First-principles data

We ran r2SCAN+rVV10 on ZrGaRbCl6 in P-31c, #163 and found that its principal component of the electric field gradient at the rubidium site is 0.86 ×10²¹ V/m², its Rb-site field-gradient asymmetry parameter is 0.00, its size of the Rb NMR quadrupolar coupling C_Q is 2.79 MHz, its frequency of the uppermost Rb NQR line is 1.40 MHz, its principal component of the electric field gradient at the gallium site is 0.97 ×10²¹ V/m² and its Ga-site field-gradient asymmetry parameter is 0.00.
When Cs6Au4H in P4/mnc is calculated with r2SCAN meta-GGA, the principal component of the electric field gradient at the hydrogen site is 0.08 ×10²¹ V/m², the H-site field-gradient asymmetry parameter is 0.00, the size of the H NMR quadrupolar coupling C_Q is 0.0053 MHz and the frequency of the uppermost H NQR line is 0.004 MHz.
We ran r2SCAN meta-GGA on CrMo3W6 in P2_1/m, #11 and found that its principal component of the electric field gradient at the chromium site is -0.83 ×10²¹ V/m², its Cr-site field-gradient asymmetry parameter is 0.22, its size of the Cr NMR quadrupolar coupling C_Q is 3.00 MHz and its frequency of the uppermost Cr NQR line is 1.51 MHz.
We ran r2SCAN+U on PuBiNa2O6 in R3, #146 and found that its principal component of the electric field gradient at the bismuth site is -0.57 ×10²¹ V/m², its Bi-site field-gradient asymmetry parameter is 0.25, its size of the Bi NMR quadrupolar coupling C_Q is 5.82 MHz and its frequency of the uppermost Bi NQR line is 0.964 MHz.